GdB<sub>6</sub> deposited on AlGaN<sub>2</sub>(0001) was studied in r2SCAN, where its specific interfacial energy equals 1.26 J/m². orthorhombic TbMnB<sub>4</sub> (space group Pbam, no. 55) was studied in r2SCAN, where its shear elastic modulus equals 193 GPa, its Young's modulus E equals 433 GPa, its Poisson coefficient equals 0.12, its volumetric mass density equals 7.28 g/cm3, its K equals 189 GPa and its A<sub>U</sub> equals 0.15. Pb2Fe2OS2F2 (space group I4/mmm) (on the lattice of Ba2Fe2OS2F2) was studied in PBEsol, where its lowest zone-center optical phonon frequency (negative if imaginary) equals -70.27 cm⁻¹. trigonal NaMn(SCN)3·3H2O (space group P-3, no. 147) was studied in r2SCAN+rVV10, where its avg. on-site spring constant k of S equals 226 N/m. LaAg2SnGe (space group I4mm) was studied in r2SCAN, where its mean atomic volume equals 23 Å³/atom. Within r2SCAN with HSE06 band edges, Cu vacancy in CuGa2AsS2 (space group I-4m2) (in the growth that favours it most) is found to have a defect formation energy at mid-gap of 0.32 eV. In3B2NAs4 (space group R3m) was studied in optB86b-vdW, where its DOS within ~0.2 eV of E<sub>F</sub> equals 0.181 states/eV per atom. trigonal Ba<sub>2</sub>CN<sub>2</sub>F<sub>2</sub> (space group P-3m1, no. 164) was studied in LDA, where its calculated energy gap equals 3.2 eV. Within MACE-MPA-0 (machine-learned potential), CaIrCuSi2 (space group I-4m2) is found to have a mean atomic volume of 17 Å³/atom. monoclinic K<sub>2</sub>SrVB<sub>5</sub>O<sub>12</sub> (space group P2<sub>1</sub>, no. 4) was studied in r2SCAN, where its 2p orbital population per O atom (occupied states) equals 4.9 and its normalized first moment of the occupied O 2p projected density of states about the VBM equals -2.54 eV. cubic Ba<sub>2</sub>ZnSeO<sub>6</sub> (space group Fm-3m, no. 225) (-1.2% biaxial strain in the (001) plane) was studied in vdW-DF3-opt1, where its mean atomic volume equals 13 Å³/atom. Within r2SCAN, hexagonal CaMg<sub>3</sub>Ag<sub>2</sub> (space group P6<sub>3</sub>/mmc, no. 194) is found to have a lightness in the CIE L*a*b* color space of 89, an a* (CIELAB colour) of 3, a CIELAB b* (+ yellow, − blue) of -3 and a C* of 4. Within r2SCAN, rhombohedral AgCo<sub>3</sub>Pd<sub>2</sub>Se<sub>8</sub> (space group R3m, no. 160) is found to have an absorption cross section per unit volume of a small sphere in water from 400 to 700 nm of 17 μm²/μm³ and an absorption cross section per unit volume of a small sphere in water from 700 to 1350 nm of 5.7 μm²/μm³. Au substituting for Cu in Ca2LaCu (space group P4mm) (1 in 8) was studied in HSE06, where its substitutional energy equals -1.5 eV. A neutral interstitial hydrogen atom (H<sub>i</sub>) in tetragonal Au<sub>2</sub>AgCuIn<sub>2</sub> (space group P-4m2, no. 115) (24-atom cell) was studied in r2SCAN, where its DOS within ~0.4 eV of E<sub>F</sub> equals 0.349 states/eV per atom. Within r2SCAN, tetragonal CdZn<sub>4</sub>Se<sub>5</sub> (1 0 0) (space group I-4m2, no. 119) (terminated by CdZn<sub>4</sub>Se<sub>5</sub> over CdZn<sub>4</sub>Se<sub>5</sub>) is found to have a Cd surface-atom displacement along the outward normal, referenced to the slab center of -0.42 Å.